Formula, Space group, Method, Remark, Result
"amorphous Te-Se-Ge-As (28 at.% Se, 25 at.% Ge and 14 at.% As, balance Te)", -, r²SCAN+rVV10, a learned potential made the glass; its conductivities tend to be high, Cahill-Pohl minimum thermal conductivity at 300 K 0.25 W/(m K); Cahill-Pohl minimum thermal conductivity at high temperature 0.25 W/(m K); longitudinal speed of sound 2.19 km/s; transverse speed of sound 1.18 km/s
Nb5Ni4As4, I4/m, DFT-r2SCAN, -, states at the Fermi level per eV per atom of its element (Nb 4d) 0.65; states at the Fermi level per eV per atom of its element (Ni 3d) 0.56; states at the Fermi level per eV per atom of its element (As 4s) 0.014; states at the Fermi level per eV per atom of its element (As 4p) 0.099